Calculated properties

Al2CaZn2 (I4/mmm, No. 139); DFT (r2SCAN); bulk resistivity at room temperature: 8.6 μΩ cm
SrAg (Pnma); DFT (r2SCAN); bulk resistivity at room temperature: 19.0 μΩ cm
As5ThY4 (I4/m, No. 87); DFT (r2SCAN); bulk resistivity at room temperature: 18.3 μΩ cm
Mg2N2Zr (P-3m1, No. 164); DFT (r2SCAN); bulk resistivity at room temperature: 17.0 μΩ cm